r2SCAN gives Ba2PtAuZn6 (space group Fm-3m) an Im ε_inter at ħω = 0.5 eV of 4.1, an Im ε_inter at ħω = 0.75 eV of 14, an Im ε_inter at ħω = 1 eV of 15, an Im ε_inter at ħω = 1.25 eV of 6.1, an Im ε_inter at ħω = 1.5 eV of 7.7 and an Im ε_inter at ħω = 2 eV of 18.

r2SCAN gives YHfP2 (space group R-3m) an Im ε_inter at ħω = 0.5 eV of 12, an Im ε_inter at ħω = 0.75 eV of 9.2, an Im ε_inter at ħω = 1 eV of 6.6, an Im ε_inter at ħω = 1.25 eV of 5.1, an Im ε_inter at ħω = 1.5 eV of 4.7 and an Im ε_inter at ħω = 2 eV of 6.2.

r2SCAN predicts that Cu3PO4 (space group I-42m) has an Im ε_inter at ħω = 3 eV of 1.1 and an Im ε_inter at ħω = 5 eV of 2.1.

r²SCAN+rVV10 gives AuBi2Se (space group R-3m) an Im ε_inter at ħω = 3 eV of 8.9 and an Im ε_inter at ħω = 5 eV of 3.4.

r2SCAN gives Ba3Zn11 (space group Immm) an Im ε_inter at ħω = 3 eV of 10 and an Im ε_inter at ħω = 5 eV of 3.5.

r2SCAN gives Ba2Mg3In5 (space group P-4m2) an Im ε_inter at ħω = 0.5 eV of 32, an Im ε_inter at ħω = 0.75 eV of 18, an Im ε_inter at ħω = 1 eV of 18, an Im ε_inter at ħω = 1.25 eV of 21, an Im ε_inter at ħω = 1.5 eV of 22 and an Im ε_inter at ħω = 2 eV of 19.

r2SCAN predicts that MgTaPd4 (space group C2/m) has an Im ε_inter at ħω = 0.5 eV of 72, an Im ε_inter at ħω = 0.75 eV of 58, an Im ε_inter at ħω = 1 eV of 37, an Im ε_inter at ħω = 1.25 eV of 23, an Im ε_inter at ħω = 1.5 eV of 19 and an Im ε_inter at ħω = 2 eV of 22.

r2SCAN gives La4NS3 (space group I4/mmm) an Im ε_inter at ħω = 0.5 eV of 14, an Im ε_inter at ħω = 0.75 eV of 3.5, an Im ε_inter at ħω = 1 eV of 1.8, an Im ε_inter at ħω = 1.25 eV of 1.4, an Im ε_inter at ħω = 1.5 eV of 0.88 and an Im ε_inter at ħω = 2 eV of 1.1.

r²SCAN+rVV10 gives In2SnSe (space group I-42d) an Im ε_inter at ħω = 0.5 eV of 2.7, an Im ε_inter at ħω = 0.75 eV of 2.8, an Im ε_inter at ħω = 1 eV of 3.2, an Im ε_inter at ħω = 1.25 eV of 6.0, an Im ε_inter at ħω = 1.5 eV of 13 and an Im ε_inter at ħω = 2 eV of 13.

r2SCAN predicts that CaPt2Au3 (space group P6/mmm) has an Im ε_inter at ħω = 3 eV of 11 and an Im ε_inter at ħω = 5 eV of 4.7.

r2SCAN predicts that ErHg2 (space group P6/mmm) has an Im ε_inter at ħω = 0.5 eV of 18, an Im ε_inter at ħω = 0.75 eV of 17, an Im ε_inter at ħω = 1 eV of 18, an Im ε_inter at ħω = 1.25 eV of 24, an Im ε_inter at ħω = 1.5 eV of 23 and an Im ε_inter at ħω = 2 eV of 17.

r2SCAN gives Sc3SiC (space group Cmcm) an Im ε_inter at ħω = 0.5 eV of 20, an Im ε_inter at ħω = 0.75 eV of 13, an Im ε_inter at ħω = 1 eV of 12, an Im ε_inter at ħω = 1.25 eV of 12, an Im ε_inter at ħω = 1.5 eV of 14 and an Im ε_inter at ħω = 2 eV of 16.

r2SCAN predicts that Mg4Cu2In5 (space group P2/m) has an Im ε_inter at ħω = 3 eV of 7.1 and an Im ε_inter at ħω = 5 eV of 2.0.

r2SCAN predicts that Sc4MgPdAl2 (space group R-3m) has an Im ε_inter at ħω = 0.5 eV of 61, an Im ε_inter at ħω = 0.75 eV of 28, an Im ε_inter at ħω = 1 eV of 27, an Im ε_inter at ħω = 1.25 eV of 27, an Im ε_inter at ħω = 1.5 eV of 25 and an Im ε_inter at ħω = 2 eV of 18.

r2SCAN gives CoSe5 (space group P2/m) an Im ε_inter at ħω = 3 eV of 20 and an Im ε_inter at ħω = 5 eV of 4.5.

r2SCAN predicts that Sc2Os5B4 (space group Pbam) has an Im ε_inter at ħω = 3 eV of 24 and an Im ε_inter at ħω = 5 eV of 15.

r2SCAN predicts that Mg4Ir2In5 (space group P2/m) has an Im ε_inter at ħω = 3 eV of 12 and an Im ε_inter at ħω = 5 eV of 3.9.

r2SCAN gives NiRh2ZnC (space group P4/mmm) an Im ε_inter at ħω = 3 eV of 13 and an Im ε_inter at ħω = 5 eV of 9.9.

r2SCAN predicts that LuOs2Si2 (space group I4/mmm) has an Im ε_inter at ħω = 0.5 eV of 47, an Im ε_inter at ħω = 0.75 eV of 35, an Im ε_inter at ħω = 1 eV of 26, an Im ε_inter at ħω = 1.25 eV of 21, an Im ε_inter at ħω = 1.5 eV of 13 and an Im ε_inter at ħω = 2 eV of 6.6.

r²SCAN+rVV10 predicts that La4SiAs2Se (space group P2/m) has an Im ε_inter at ħω = 3 eV of 7.5 and an Im ε_inter at ħω = 5 eV of 7.3.

r2SCAN gives Hf4ZrCu (space group P4/mmm) an Im ε_inter at ħω = 0.5 eV of 67, an Im ε_inter at ħω = 0.75 eV of 58, an Im ε_inter at ħω = 1 eV of 42, an Im ε_inter at ħω = 1.25 eV of 38, an Im ε_inter at ħω = 1.5 eV of 30 and an Im ε_inter at ħω = 2 eV of 16.

r2SCAN gives Zr3AgZn2 (space group P4/mmm) an Im ε_inter at ħω = 0.5 eV of 52, an Im ε_inter at ħω = 0.75 eV of 39, an Im ε_inter at ħω = 1 eV of 38, an Im ε_inter at ħω = 1.25 eV of 30, an Im ε_inter at ħω = 1.5 eV of 22 and an Im ε_inter at ħω = 2 eV of 22.

r2SCAN predicts that LaPdAuAl2 (space group P4/nmm) has an Im ε_inter at ħω = 3 eV of 5.0 and an Im ε_inter at ħω = 5 eV of 6.6.

r2SCAN predicts that NiPdCu2 (space group P4/mmm) has an Im ε_inter at ħω = 3 eV of 9.7 and an Im ε_inter at ħω = 5 eV of 5.7.